beta-Si3N4 in P63/m, P on Si's site next to a vacancy of Si / PBE0 (remark: the host may rearrange around P_Si–v_Si(0); the host may rearrange around P_Si–v_Si(-1); P_Si–v_Si can rearrange into a lower defect) / transition level above valence band (0/-1): 1.64 eV
gallium mononitride, Ta interstitial / r²SCAN with HSE06 band edges / transition level above valence band (+2/+1): 2.85 eV / transition level below conduction band (+2/+1): 0.34 eV / transition level above valence band (+1/0): 3.17 eV / transition level below conduction band (+1/0): 0.03 eV
a-O$_{0.6}$Y$_{0.4}$, N interstitial, mean over sites / HSE06 hybrid DFT (remark: this method failed its lab check; a learned potential made the glass) / transition level above valence band (-2/-3): 2.68 eV / transition level below conduction band (-2/-3): 2.47 eV / transition level above valence band (+1/-1): 2.19 eV / transition level below conduction band (+1/-1): 2.97 eV / transition level above valence band (-1/-3): 3.08 eV / transition level below conduction band (-1/-3): 2.07 eV